DFT results

- ZnCu4Ti (No. 47): r²SCAN E_f -0.1 eV per atom
- SnInLa2 (No. 74): r²SCAN 5d-projected electron count per La site in the occupied bands 2.2, occupied La 5d band center relative to the Fermi level -1.76 eV, 4f-projected electron count per La site in the occupied bands 0.1, occupied La 4f band center relative to the Fermi level -1.12 eV, 5s-projected electron count per In site in the occupied bands 1.2, occupied In 5s band center relative to the Fermi level -5.34 eV